Sb₂SeS₂ in R-3m, no. 166 was studied in r2SCAN+D4, where its magnetic moment per atom equals 0.00 Bohr magnetons per atom.
Y₃Au₇Sn₃ in P6₃/m, no. 176 was studied in DFT (r2SCAN), where its spectral reflectance R(λ) at 450 nm equals 53 %, its spectral reflectance R(λ) at 550 nm equals 54 %, its spectral reflectance R(λ) at 633 nm equals 58 % and its spectral reflectance R(λ) at 650 nm equals 59 %.
NiFeGaO₄ in P4₁22, no. 91 was studied in hybrid DFT (HSE06), where its computed bandgap equals 3.14 eV.
Rb2UPuSe6 in Fm-3m was studied in r2SCAN+rVV10, where its ωp equals 0.66 eV, its RMS Fermi velocity equals 1.35 ×10⁵ m/s, its ρ·λ equals 207 ×10⁻¹⁶ Ω m² and its transport spin polarisation equals 100 %.
Within TASK, germanane (GeH) in P-3m1, no. 164 is found to have a computed bandgap of 1.82 eV.
Within r2SCAN+rVV10 with HSE06 band edges, tetragonal Ba₂HfS₄(001) covered by rhombohedral NiTiO₃(10-11) is found to have a valence band step from Ba₂HfS₄ to NiTiO₃ of -0.88 eV and a conduction band step from Ba₂HfS₄ to NiTiO₃ of 1.67 eV.
Within r2SCAN+rVV10, the (011) surface of K₂CdSb(SH)S₃ in P-1, no. 2 (top layer SH, then K) is found to have a mean of the two principal surface stresses (tension positive) of 0.2 N/m.
Ca₂FeMoO₆ in Fm-3m, no. 225 was studied in WC (remark: doubtful: it includes the strain energy of another functional's geometry), where its formation energy from the elements equals -2.26 eV per atom.
Within r2SCAN+rVV10, C₁₆H₁₆CaO₅S in Cmc2₁, no. 36 is found to have a G of 4.9 GPa, a Young modulus of 13.1 GPa, a Poisson's ratio ν of 0.33, a mass density of 1.51 g cm⁻³, an incompressibility K of 12.1 GPa and a universal anisotropy index A^U of 2.0.
Within DFT (r2SCAN), CaPt(BO3)2 in R-3 is found to have a cV(298 K) of 0.435 kJ/(kg K).
Within r2SCAN+U, Lu₂₄Cu₇TiO₄₈ in P1, no. 1 (remark: the magnetic order is undecided) is found to have a largest local moment of 0.65 Bohr magnetons, a magnetisation μ0M of 0.01 T and a lowest energy among non-FM spin configurations, referenced to FM of 0.0 meV per magnetic atom.
Mg3ZnO4 in P4/mmm was studied in DFT (r2SCAN), where its hull distance equals 24 meV per atom, its cohesion energy equals 4.86 eV per atom and its mass density equals 4.46 g cm⁻³.
NbSe₂I₂ (2L) was studied in r2SCAN+rVV10 (remark: this method failed a lab check: work of separation), where its work of separation equals 0.22 J/m².
Within DFT (r2SCAN), Ga₂Al₁₀O₁₇ in R3m, no. 160 is found to have a cell volume per atom of 10.8 Å^3/atom.
Within r2SCAN+U, Y2MgMnO6 in C2/m is found to have a Weiss constant θ of -6.8 K.
RbBi(SO₄)₂ in R-3, no. 148 was studied in DFT (r2SCAN), where its valence-band separation Ev1 − Ev2 equals 0.31 eV.